| Formula | Space group | Theory | Remark | Result |
|---|---|---|---|---|
| LuO3Y | #167 | DFT (PBEsol) | - | volume of the unit cell (hexagonal axes) 405.1 Å³; number of formula units Z 6; volume per atom 13.50 Å³ |
| MnPt4Ru5 | #123 | hybrid DFT (HSE06) | not the ground state; doubtful | volume of the unit cell 136.5 Å³; number of atoms in the cell 10; volume per atom 13.65 Å³ |
| MgO2Zn | #33 | DFT (r2SCAN) | - | volume of the unit cell (16 atoms) 189.0 Å³ |
| Ta3Al | Cmcm | DFT (PBEsol) | - | volume of the unit cell 272.6 Å³; number of formula units Z 4 |
| Cd4HgS2Te3 | Cm | hybrid DFT (HSE06) | - | volume of the unit cell 622.6 Å³; number of formula units Z 2; volume per atom 31.13 Å³ |
| CsCl-type RhY | - | revPBE | - | volume of the unit cell (Z = 1) 41.26 Å³ |
| half-Heusler GeIrNb | - | DFT-LDA | - | volume of the unit cell (12 atoms) 209.2 Å³ |
| CsCuI3 | #194 | MACE-MPA-0 (machine-learned potential) | - | volume of the unit cell (Z = 2) 398.5 Å³ |
| rock salt calcium telluride | - | SevenNet-0+D3(BJ) (machine-learned potential) | - | volume of the unit cell 250.5 Å³; number of atoms in the cell 8 |
| Cu4NbTi4W3 | #2 | hybrid DFT (HSE06) | - | volume of the unit cell (Z = 2) 356.7 Å³ |
| cubic CaTiO3 | Pm-3m | DFT (r2SCAN) | - | volume of the unit cell (5 atoms) 57.44 Å³; volume per atom 11.49 Å³ |
| melilite-type CoGe2O7Sr2 | - | PBE+U | - | volume of the unit cell (Z = 2) 368.6 Å³; volume per atom 15.36 Å³ |